{"formula": "CsNbCl6", "sg": "C2/c", "xc": "a photodiode's simulation (drift-diffusion, with HSE06's gap and AMSET on r²SCAN's bands)", "PD bandwidth [GHz]": 0.04, "bandwidth × quantum efficiency [GHz]": 0.04, "saturation photocurrent density [A/cm²]": 2.7, "quantum efficiency under 355 nm illumination [%]": 100}
{"formula": "BN", "sg": "F-43m, No. 216", "case": "O on the N site complexed with S on the N site", "xc": "PBE0", "trap level Et − Ev (+2/0) [eV]": 4.71}
{"formula": "La6CrGe2Se14", "sg": "P1, No. 1", "xc": "r²SCAN+rVV10", "elastic shear modulus [GPa]": 28.7, "Young's modulus of elasticity [GPa]": 73.8, "Poisson's ratio": 0.28, "crystal density [g/cm³]": 5.84, "B [GPa]": 56.9, "A^U": 0.11}
{"formula": "HfPt2S3Se3", "sg": "Cm", "case": "sheet, 1 layer", "xc": "HSE06+D3", "energy of cleavage [J m⁻²]": 0.29}
{"formula": "AlBN2", "sg": "R3m, No. 160", "case": "(0001) plane strained biaxially by +1%", "xc": "PET-MAD-S 1.6 (machine-learned potential)", "volume [Å^3/atom]": 8.3}
{"formula": "Ca2MnGeO6", "sg": "P21/c", "xc": "r²SCAN+U", "electron effective mass [m₀]": 1.20}
{"formula": "RbHoS2", "sg": "R-3m, No. 166", "xc": "r²SCAN+rVV10", "remark": "4f levels left out", "E_hull [meV/atom]": 0.0, "crystal density [g/cm³]": 4.92}
{"formula": "Ag2CuPTe4", "sg": "I-4, No. 82", "case": "(123) slab", "xc": "r²SCAN+rVV10", "surface energy per unit area [J m⁻²]": 0.43}
{"formula": "P4/nmm AgLaOS(001) on I4/mmm CaO2(001)", "xc": "r²SCAN+rVV10", "minimum interfacial distance [angstrom]": 2.39}
{"formula": "BaMoSbO6", "sg": "P312, No. 149", "xc": "r²SCAN+U", "net magnetization [μB/atom]": 0.00}
{"formula": "Ba2SrWO6", "sg": "P2_1/c, No. 14", "xc": "r²SCAN shifted to the HSE06 gap", "direct optical absorption onset E_onset at 1 μm⁻¹ [eV]": 4.80, "calculated absorption onset energy minus bandgap [eV]": 0.41, "direct optical absorption onset E_onset at 10 μm⁻¹ [eV]": 4.98, "direct optical absorption coefficient α at λ = 589 nm [per μm]": 0.00, "ideal PCE at 0.5 μm absorber thickness (direct transitions only) [%]": 0.0}
{"formula": "Sr4MnFe3O12", "sg": "Im-3m, No. 229", "xc": "r²SCAN+U", "Fe quadrupolar asymmetry parameter ηQ": 0.00}
{"formula": "TaIrSi", "sg": "F-43m, No. 216", "xc": "PET-MAD-S 1.6 (machine-learned potential)", "lowest optical phonon frequency at Γ (imaginary shown as negative) [cm^-1]": 202.8, "mean κ_lat (T = 300 K) [W/m-K]": 62.45, "average lattice thermal conductivity of the isotopically pure crystal at room temperature [W/m-K]": 62.98}
{"formula": "Y6CrSi2S14", "sg": "P1, No. 1", "xc": "r²SCAN", "Vzz at the Cr nucleus [×10²¹ V/m²]": -6.16, "Cr quadrupolar asymmetry parameter ηQ": 0.16, "Cr quadrupolar coupling constant CQ (absolute value) [MHz]": 22.3, "Cr NQR frequency ν_NQR (highest line) [MHz]": 11.2}
{"formula": "Cd0.25Mg0.75S0.875Se0.125/ZnSSe (43.75% Se) heterojunction, strained to GaAs (001)", "xc": "HSE06+SOC", "conduction-band offset (ZnS0.5625Se0.4375 minus Cd0.25Mg0.75S0.875Se0.125) [eV]": 0.0168, "valence-band offset (Cd0.25Mg0.75S0.875Se0.125 minus ZnS0.5625Se0.4375) [eV]": -0.901, "calculated bandgap of Cd0.25Mg0.75S0.875Se0.125 [eV]": 3.50, "calculated bandgap of ZnS0.5625Se0.4375 [eV]": 2.62}
{"formula": "Zr6PdBi2", "sg": "P-62m, No. 189", "xc": "HSE06", "ΔHf [eV per atom]": -0.53}